Crystal, Space group, Case, experiment, Method, Remark, Result
crystalline NbAlC2 on amorphous HfSiO4 with 7 O/nm² between them, -, -, -, r2SCAN with HSE06 band edges, a learned potential made the glass; doubtful, hole injection barrier 4.308 eV
NaBaP₃O₉·3H₂O, P1̄, -, -, r²SCAN, -, electric field gradient Vzz at Na -0.32 ×10²¹ V/m²; Na-site field-gradient asymmetry parameter 0.16; magnitude of the Na quadrupole coupling constant 0.800 MHz; highest NQR transition frequency for Na 0.402 MHz; electric field gradient Vzz at Ba -3.79 ×10²¹ V/m²; Ba-site field-gradient asymmetry parameter 0.40
amorphous Si₀.₉₁Ca₀.₀₉O₀.₆₇₄N₀.₈₂₄, -, -, -, r2SCAN+rVV10, a learned potential made the glass, ρ 2.840 g/cm^3; Young's modulus 163.080 GPa; average cation coordination 4.176; bond length (mean) 1.801 angstrom; energy of formation -1.885 eV per atom
a-InGaZnO (atomic ratio In:Ga:Zn:O = 14.3:14.3:14.3:57.1), -, "iron-on-indium substitution (FeIn), site-averaged", -, HSE06, this method failed its lab check; a learned potential made the glass, effective correlation energy U for charge state 0 2.30 eV
L10 VPt, -, "(001) slab, V termination above Pt", -, r²SCAN, -, electron work function 4.8 eV
K₄Ta₂S₁₁, P1̄, -, -, r2SCAN+rVV10 shifted to the HSE06 gap, -, computed absorption threshold measured from the band-gap energy 0.10 eV; absorption threshold for vertical transitions at α = 10 μm⁻¹ 3.18 eV; absorption coefficient at 589 nm from direct transitions 0.00 per μm; η_max of an ideal 0.5 μm thick solar cell (direct transitions only) 8.4 %
Bi₂Mo₃O₁₂, P2₁/c, "carbon replacing oxygen, crystallographic site 4e, x/a = 0.38, y/b = 0.21, z/c = 0.43", -, r2SCAN with HSE06 band edges, -, ZPL for capture of a valence-band hole (initial charge state -2) 2.33 eV; Franck-Condon shift dFC for capture of a hole by a center of charge -2 0.83 eV; average vibrational quantum for hole capture by a center of charge -2 58 meV; lower limit on the Huang–Rhys factor for hole capture by a center of charge -2 14.3; classical barrier for nonradiative hole capture in charge state -2 0.69 eV; luminescence band maximum for radiative capture of a hole by the defect with charge -2 1.51 eV
SrTiN2, P4/nmm, "O on N's site, site 2c at 0.25 0.25 0.68", -, HSE06, further charges may be stable, trap level Et − Ev (0/1+) 1.96 eV; trap depth Ec − Et (0/1+) 0.00 eV
Rb2ThBr4F2, C2/m, -, -, r2SCAN+rVV10, -, computed VBM–CBM gap 4.5 eV
Cd₄SSeTe₂, R3m, -, -, Stillinger-Weber (force field), -, shear modulus (VRH average) 25.09 GPa; isotropic Young's modulus in the Voigt–Reuss–Hill (VRH) scheme 64.14 GPa; elastic constant C11 81.96 GPa; elastic constant C12 31.10 GPa; elastic constant C13 29.36 GPa; elastic constant C33 90.28 GPa
Y₂PdAu, Fm3̄m, -, -, r²SCAN, -, mass density 8.98 g/cm^3; formation energy with respect to competing phases 51 meV per atom; crystal binding energy relative to isolated atoms 4.83 eV per atom; density of states at the Fermi energy 0.65 per eV per atom
Zr₃Rh₂NiGa₃, P6̄2m, "(101̄0) slab, film thickness 12.3 Å", -, BEEF-vdW, -, electron work function 4.0 eV
InAl₂PAs₂, I4̄m2, -, -, PBEsol, -, frequency of the lowest Γ-point optical mode (negative values denote imaginary frequencies) 62.61 cm⁻¹
SrLaGa₄, P6/mmm, -, -, r²SCAN, -, 11 component of the elastic stiffness tensor in Voigt notation 147 GPa; 12 component of the elastic stiffness tensor in Voigt notation 29.2 GPa; 13 component of the elastic stiffness tensor in Voigt notation 21.2 GPa; 33 component of the elastic stiffness tensor in Voigt notation 97.2 GPa; 44 component of the elastic stiffness tensor in Voigt notation 36.0 GPa
Sc₆IrAg₅, Cmmm, -, -, r²SCAN, -, mean Bader atomic volume of scandium 11.6 Å3; mean Bader atomic volume of iridium 30.6 Å3; mean Bader atomic volume of silver 26.3 Å3
Ba₂SmReO₆, Fm3̄m, -, -, r²SCAN, -, optical reflectivity R at 450 nm 14 %; optical reflectivity R at 550 nm 10 %; optical reflectivity R at 633 nm 6 %; optical reflectivity R at 650 nm 5 %
amorphous Ga₂₃Ge₈Te₄₈Se₂₁, -, -, -, r²SCAN, a learned potential made the glass, total dielectric constant (electronic + ionic) 23.256
Fe₂IrCl₈, Cm, -, -, r2SCAN+U+rVV10, -, net magnetization 0.0 μB/atom
WMo₃Se₄Te₄, Pmm2, "indium replacing molybdenum (site 3 of 3), 1 in every 6 substituted", -, LDA, doubtful: it includes the strain energy of another functional's geometry, substitution energy 3.5 eV
"Pr₂O₂S(0001)/PbBr₂(100), lattice match 3", -, -, -, r2SCAN+rVV10, -, separation work 0.333 J m⁻²; shortest distance across the interface 2.20 angstrom; potential step due to the interface dipole -0.678 eV
10H-SiC, P3m1, uniaxial strain ε = -0.5% along [0001], "unstrained SiC (hexagonal (synthetic moissanite), P63mc): size of the birefringence 0.043 (single crystal, at 589 nm); unstrained SiC (phase not stated): electronic permittivity 6.65 (298 K), refractive index 2.62 (at 690 nm, 298 K)", PBEsol, -, "frequency of the lowest Γ-point optical mode (negative values denote imaginary frequencies) 89.79 cm⁻¹; relative permittivity εr (electronic contribution, averaged over directions) 7.175; orientationally averaged refractive index in the long-wavelength limit 2.679; birefringence Δn (ne − no) 0.045"
BiNiSe, Pmn21, -, -, r²SCAN, -, computed VBM–CBM gap 0.0 eV
Zr₃Mn₂Ni, P4/mmm, -, -, r2SCAN+SOC, -, mL(Ni) with spins along the c direction 0.022 μ_B; m_orb(Ni) for M ∥ a 0.028 μ_B
Na4CuAgP2, C2/m, -, -, HSE06, -, computed minimum direct band gap 1.41 eV; computed band-gap energy (incl. SOC) 1.34 eV
CaYS2, P63/mmc, -, -, r²SCAN, -, electric field gradient Vzz at Ca -0.89 ×10²¹ V/m²; Ca-site field-gradient asymmetry parameter 0.00; magnitude of the Ca quadrupole coupling constant 0.878 MHz; highest NQR transition frequency for Ca 0.188 MHz; electric field gradient Vzz at Y 0.06 ×10²¹ V/m²; Y-site field-gradient asymmetry parameter 0.00
Cs₄AcO₄, C2/m, -, -, r2SCAN+rVV10, -, cell volume per atom 26 Å^3/atom
Ra₂Mg(BO₃)₂, R3̄m, -, -, r²SCAN, -, K/G 2.98; speed of sound (longitudinal) 4.36 km/s; transverse elastic wave velocity vt 2.10 km/s; vm 2.36 km/s; Debye characteristic temperature 297 K; theoretical minimum κL 0.85 W/m-K
CsLa2CuTeS3, Cmcm, -, -, HSE06, -, computed minimum direct band gap 2.34 eV; computed band-gap energy (incl. SOC) 2.22 eV; computed spin-orbit-corrected direct band-gap energy 2.32 eV
ScZn in contact with 6H-SiC(0001), -, -, -, r2SCAN with HSE06 band edges, this method failed its lab check, electron injection barrier 1.16 eV; hole injection barrier 1.75 eV
WO3, P21/c, -, -, r²SCAN, -, B0 47 GPa
Sr3ZnGe3Si2, P-62m, -, -, PBEsol, without LO-TO splitting, top zone-centre optical mode 246 cm⁻¹
CoNiB₂, Pmn2₁, -, -, r²SCAN, -, D(E) averaged from about 0.2 eV below to about 0.2 eV above EF 0.412 states/eV per atom